Simulation summary

| compound | symmetry | theory | remark | result |
|---|---|---|---|---|
| orthorhombic HfGeO4 | Cmmm | MS2 | - | directionally averaged hole effective mass (harmonic mean) 1.683 m₀ |
| chalcopyrite ZnSnP2 | I-42d | GGA-PBEsol | without LO-TO splitting | highest-frequency Γ mode without LO–TO splitting 350 cm-1 |